Simulation summary

Within HSE06, K3Fe(CN)6 (P21/c) is found to have a theoretical least direct gap of 3.21 eV.
LiNaO (P4/nmm, tetragonal) was studied in HSE06, where its theoretical least direct gap equals 5.10 eV and its theoretical band gap with spin-orbit coupling equals 5.09 eV.
Within r²SCAN, TaZrInN4 (P4122, tetragonal) is found to have a theoretical least direct gap of 1.98 eV.
ScLi3Br4Cl2 (C2, monoclinic) was studied in HSE06, where its theoretical least direct gap equals 4.59 eV and its theoretical band gap with spin-orbit coupling equals 4.53 eV.
RbKAu2F8 (I-4) was studied in HSE06, where its theoretical least direct gap equals 4.72 eV, its theoretical band gap with spin-orbit coupling equals 4.41 eV and its theoretical least direct gap with spin-orbit coupling equals 4.48 eV.
SrV4O10 (Cm) was studied in r²SCAN+U, where its theoretical least direct gap equals 0.77 eV.
EuRb3F7 (Cm, monoclinic) was studied in HSE06, where its theoretical least direct gap equals 1.07 eV.
Within r²SCAN, FeCuCa2O3S (P4/nmm, tetragonal) is found to have a theoretical least direct gap of 1.07 eV.
Na2SiP2 (Ibam, orthorhombic) was studied in HSE06, where its theoretical least direct gap equals 2.03 eV and its theoretical band gap with spin-orbit coupling equals 1.57 eV.
Within r²SCAN+D4, ilmenite-type BiNaO3 is found to have a theoretical least direct gap of 1.89 eV.
SrBaAs2 (P-62m, hexagonal) was studied in HSE06, where its theoretical least direct gap equals 1.28 eV and its theoretical band gap with spin-orbit coupling equals 0.84 eV.
C24H16Mo3N4O9 (C2, monoclinic) was studied in HSE06, where its theoretical least direct gap equals 3.36 eV and its theoretical band gap with spin-orbit coupling equals 3.31 eV.